First-principles data

- Pd2Pt8Ga (C2/m, no. 12): DFT-r2SCAN quadrupole coupling size (Ga) 9.14 MHz, highest NQR line (Ga) 4.65 MHz